First-principles data

Crystal; Space group; System; Functional; Remark; Result
CaCuIn2; Cmcm; neutral V_Ca, Ca-rich growth conditions; DFT (r2SCAN); -; "unrelaxed defect formation energy 2.30 eV; net moment change 0.0 Bohr magnetons"
Hf2TaSe6; C2/m; -; DFT (LDA); -; N(E) within ~0.2 eV of E_F 0.328 states/eV per atom
NiHg4; Im-3m; -; DFT (r2SCAN); metallic, and in good metals electrons carry most of the heat; "B/G 2.01; longitudinal sound velocity v_L 2.98 km s⁻¹; transverse speed of sound 1.63 km s⁻¹; Debye velocity 1.82 km s⁻¹; Θ_D 192 K; lower limit of lattice thermal conductivity 0.44 W/m·K"
AsSe; P-3m1; -; r²SCAN+rVV10; -; "solar absorptivity of the opaque material 42 %; daylight transmittance of a 10 nm film 9 %; width of the energy range where the principal components of Re ε differ in sign 0.00 eV; ⟨ε_2^inter⟩ (800–2500 nm) 17"